Computed values

Q: What does r²SCAN give for tetragonal SrNiRuGe$_2$ (No. 119) (+3% biaxial strain in the (001) plane)?
A: The lowest zone-center optical phonon frequency (negative if imaginary) is 124.2 cm^-1.

Task: estimate the r²SCAN result for trigonal SrMg$_2$N$_2$ (No. 164) (+2% biaxial strain in the (0001) plane).
Answer: lowest zone-center optical phonon frequency (negative if imaginary) 139.1 cm^-1, directionally averaged lattice thermal conductivity κ$_L$ at 300 K 9.052 W m-1 K-1, lattice thermal conductivity perpendicular to the c axis at 300 K 9.685 W m-1 K-1, c-axis κ$_{lat}$ at 300 K 7.787 W m-1 K-1 and average lattice thermal conductivity of the isotopically pure crystal at 300 K 9.178 W m-1 K-1

Task: estimate the r²SCAN+D3(BJ) result for Sc6S2Se2Te5 (C2/m).
Answer: lowest zone-center optical phonon frequency (negative if imaginary) 55.89 cm^-1

Q: What does PET-MAD-S 1.6 (machine-learned potential) give for cubic Cs$_2$CaMgF$_6$ (No. 225)?
A: The lowest zone-center optical phonon frequency (negative if imaginary) is 94.66 cm^-1.